Crystal	Symmetry	System	Theory	Result
AlSiSe3	P-31m	-	r2SCAN+rVV10	E$_{hull}$ 1 meV/atom; cohesive energy per atom 4.06 eV per atom; calculated density 4.25 g/cm^3
LaScIn	P4/nmm, No. 129	Sn$_\text{In}$ center, 1 out of 8	DFT-HSE06	substitution energy E$_{sub}$ -0.92 eV
Y$_{4}$P$_{2}$SeS	P2/m, No. 10	-	DFT-r2SCAN	energy width ΔE of the hyperbolic window 0.00 eV; ⟨ε$_{2}$^inter⟩ (800–2500 nm) 3.3
Ga$_{3}$BPAs$_{2}$Sb	P1, No. 1	-	DFT-PBEsol	volume 20.6 A^3/atom
C$_{8}$H$_{7}$NO$_{2}$	P2$_{1}$, No. 4	-	r2SCAN+rVV10 shifted to the HSE06 gap	principal refractive index at 589 nm (36° from a) 1.56; 589 nm refractive index for polarization 31° off the c-axis 2.17; b-axis refractive index at 589 nm 2.18
Tl4Al3Ge3O12F	P-43n	-	DFT-HSE06	calculated direct band gap 4.89 eV
Mn$_{8}$V$_{3}$CrIr$_{4}$	Pm$\bar{3}$m, No. 221	-	PET-OMat-S (machine-learned potential)	bulk modulus K 167 GPa
CaRuGe	P4/nmm	-	DFT-r2SCAN	σ$_{abs}$/V for a small spherical nanoparticle in water at λ = 400–700 nm 16 μm²/μm³; σ$_{abs}$/V for a small spherical nanoparticle in water at λ = 700–1350 nm 5.3 μm²/μm³